| crystal | symmetry | method | states at the Fermi level [per eV per atom] |
|---|---|---|---|
| lanthanum europium telluride LaEuTe$_{2}$ | #166 | r²SCAN+rVV10 | 0.49 |
| MgZrAgIn | Pmmm | r2SCAN | 0.55 |